First-principles data

| crystal | space group | functional | imaginary part of the interband dielectric function at 0.5 eV | imaginary part of the interband dielectric function at 0.75 eV | imaginary part of the interband dielectric function at 1 eV | imaginary part of the interband dielectric function at 1.25 eV | imaginary part of the interband dielectric function at 1.5 eV | imaginary part of the interband dielectric function at 2 eV |
|---|---|---|---|---|---|---|---|---|
| SnGa4Ag | C2/m | r2SCAN | 105 | 99 | 76 | 62 | 52 | 28 |